Computed values

- Lu₂TcO₅ [C2/m, no. 12]: r²SCAN magnetic moment 0.00 μB per formula unit
- TiCoCuIr [F4̄3m, no. 216]: DFT-LDA (remark: another spin order may be lower) magnetic moment 0.93 μB per formula unit
- ZrCo₄Si₂ [P4₂/mnm, no. 136]: r²SCAN magnetic moment 5.78 μB per formula unit
- Co2AgCu [Pmma]: HSE (remark: doubtful: the cells may be in different spin or electronic states, so their differences needn't come from the stated change; another spin order may be lower) magnetic moment 4.03 μB per formula unit
- W₃Re₃Os₂Al₈ [P4mm, no. 99]: r²SCAN magnetic moment 0.00 μB per formula unit
- ReFe₂In [Fm3̄m, no. 225]: DFT-LDA (remark: another spin order may be lower) magnetic moment 1.89 μB per formula unit
- Rb2(SH)(SeH) [Pm]: HSE magnetic moment 0.00 μB per formula unit
- KTaSe₃ [Pnma, no. 62]: r²SCAN magnetic moment 0.00 μB per formula unit
- Cu₄SnO₄ [P2/c, no. 13]: r2SCAN+rVV10 magnetic moment 0.00 μB per formula unit
- NbV₃Cr₂Co₂ [I4mm, no. 107]: BEEF-vdW (remark: another spin order may be lower) magnetic moment 2.05 μB per formula unit
- Ir₄Fe [R3̄m, no. 166]: r²SCAN (remark: another spin order may be lower) magnetic moment 3.14 μB per formula unit
- Ca₃Y₂Ni₇ [P3̄m1, no. 164]: r²SCAN magnetic moment 0.00 μB per formula unit
- Ni₂Pd₄Cu [P1, no. 1]: r²SCAN magnetic moment 2.82 μB per formula unit
- CuPd₂O₄ [Fd3̄m, no. 227]: r2SCAN+U magnetic moment 0.00 μB per formula unit
- ZrPt3 [R-3m]: r²SCAN magnetic moment 0.00 μB per formula unit
- CoCu₂Al₃ [P4/mmm, no. 123]: r²SCAN magnetic moment 0.7 μB per formula unit